{"compound": "CoPtIr2Ge2Si6", "space_group": "Pm", "system": "-1% biaxial strain in the (001) plane", "method": "PBEsol", "density of states within about 0.4 eV of the Fermi energy [states/eV per atom]": 0.292, "strain-induced change in total energy [meV atom⁻¹]": 1.487, "avg. in-plane stress (+ = tension) [GPa]": -1.328}
{"compound": "Hf2Al", "space_group": "#63", "method": "LDA", "density of states within about 0.4 eV of the Fermi energy [states/eV per atom]": 0.836}
{"compound": "C18H12CuS12", "space_group": "#2", "system": "+1.5% biaxial strain in the (010) plane", "method": "rVV10", "density of states within about 0.4 eV of the Fermi energy [states/eV per atom]": 0.141, "strain-induced change in total energy [meV atom⁻¹]": 0.567, "avg. in-plane stress (+ = tension) [GPa]": 0.487}
{"compound": "NbPdSi", "space_group": "#62", "system": "vanadium substitutional on Nb, 12.5% V", "method": "r2SCAN", "density of states within about 0.4 eV of the Fermi energy [states/eV per atom]": 0.552}
{"compound": "PdInPb", "space_group": "#46", "method": "r2SCAN", "density of states within about 0.4 eV of the Fermi energy [states/eV per atom]": 0.367, "Hill-averaged shear modulus GH [GPa]": 28.26, "Hill Young's modulus EH [GPa]": 75.87, "E_mix (ref. PdIn2 and PdPb2, both I4/mcm) [meV atom⁻¹]": 4.799, "Poisson's ratio (Hill)": 0.343, "longitudinal acoustic velocity (polycrystalline average) [km s⁻¹]": 3.297}
{"compound": "Zr2Sn2S4Se3Te", "space_group": "P3m1", "system": "2 + 2 superlattice", "method": "rev-vdW-DF2", "density of states within about 0.4 eV of the Fermi energy [states/eV per atom]": 0.244}
{"compound": "WSn3S2Se6", "space_group": "#10", "method": "r2SCAN+rVV10", "density of states within about 0.4 eV of the Fermi energy [states/eV per atom]": 0.317}
{"compound": "Ti3C2O", "space_group": "#12", "method": "LDA", "density of states within about 0.4 eV of the Fermi energy [states/eV per atom]": 0.349}
{"compound": "Zr8Pt2AgAu", "space_group": "#139", "system": "-1.6% biaxial strain in the (100) plane", "method": "LDA", "density of states within about 0.4 eV of the Fermi energy [states/eV per atom]": 0.671}
{"compound": "Sn2Cr3Se8", "space_group": "#12", "method": "r2SCAN", "density of states within about 0.4 eV of the Fermi energy [states/eV per atom]": 0.273, "spin polarisation near the Fermi level [%]": 10.71, "largest local magnetic moment (spin contribution) [μ_B]": 3.071}
{"compound": "ordered TaGe0.25Si1.75", "space_group": "#99", "method": "rev-vdW-DF2", "density of states within about 0.4 eV of the Fermi energy [states/eV per atom]": 0.288}
{"compound": "BaMg9Al3", "space_group": "#12", "system": "Cu substitutional on Mg (Cu_Mg) (10-fold site), 1 in 36", "method": "HSEsol", "remark": "doubtful", "density of states within about 0.4 eV of the Fermi energy [states/eV per atom]": 0.356}
{"compound": "Si2C", "space_group": "#141", "system": "N substitutional on C (N_C), 1 in 10", "method": "HSE06", "density of states within about 0.4 eV of the Fermi energy [states/eV per atom]": 0.103}
{"compound": "HfTa3Cr8", "space_group": "P-4m2", "method": "r2SCAN-L", "density of states within about 0.4 eV of the Fermi energy [states/eV per atom]": 0.884}
{"compound": "Hf2MoPt", "space_group": "#225", "system": "Zr substitutional on Hf (Zr_Hf), 25% Zr", "method": "SOGGA", "density of states within about 0.4 eV of the Fermi energy [states/eV per atom]": 0.450}
{"compound": "SmInTeSe", "space_group": "#160", "system": "1 + 1 superlattice", "method": "PBEsol+SOC", "density of states within about 0.4 eV of the Fermi energy [states/eV per atom]": 2.142, "largest local magnetic moment (spin contribution) [μ_B]": 5.322, "magnitude of the largest atomic orbital magnetic moment [μ_B]": 2.136}
{"compound": "MnPd4", "space_group": "P-1", "system": "+1% uniaxial strain along [010], other dimensions held", "method": "r2SCAN", "density of states within about 0.4 eV of the Fermi energy [states/eV per atom]": 0.983, "largest local magnetic moment (spin contribution) [μ_B]": 4.199, "strain-induced change in total energy [meV atom⁻¹]": 1.230, "uniaxial stress (tension positive) [GPa]": 2.486}
{"compound": "Ti2CrIr", "space_group": "#123", "system": "Ag substitutional on Ir (Ag_Ir), 1 in 8", "method": "vdW-DF2", "remark": "doubtful: the result may owe much to the strain of another method's geometry", "density of states within about 0.4 eV of the Fermi energy [states/eV per atom]": 0.978, "spin polarisation near the Fermi level [%]": -10.73, "net μ_spin per cell [μ_B]": 1.833, "largest local magnetic moment (spin contribution) [μ_B]": 0.317}
{"compound": "MoAg7", "space_group": "#139", "method": "PBEsol", "remark": "not the ground state; doubtful", "density of states within about 0.4 eV of the Fermi energy [states/eV per atom]": 0.588, "largest local magnetic moment (spin contribution) [μ_B]": 2.523}
{"compound": "ordered Ti3Te0.5S0.5", "space_group": "#38", "system": "1 + 1 superlattice", "method": "r2SCAN+SOC", "density of states within about 0.4 eV of the Fermi energy [states/eV per atom]": 0.819}
{"compound": "ErPdAsP", "space_group": "#129", "method": "MS1", "density of states within about 0.4 eV of the Fermi energy [states/eV per atom]": 0.838, "spin polarisation near the Fermi level [%]": -23.13, "largest local magnetic moment (spin contribution) [μ_B]": 2.753}
{"compound": "MgCrFe2B4", "space_group": "#47", "method": "PBEsol", "density of states within about 0.4 eV of the Fermi energy [states/eV per atom]": 0.485, "spin polarisation near the Fermi level [%]": -0.22, "largest local magnetic moment (spin contribution) [μ_B]": 1.033}
{"compound": "Mg4IrZn", "space_group": "#87", "system": "Ag substitutional on Ir (Ag_Ir), 1 in 10", "method": "PBEsol", "density of states within about 0.4 eV of the Fermi energy [states/eV per atom]": 0.420}
{"compound": "LaHf2Zn9", "space_group": "#166", "system": "neutral vacant Hf site (Va_Hf), 36-atom cell", "method": "HSE06", "density of states within about 0.4 eV of the Fermi energy [states/eV per atom]": 0.456}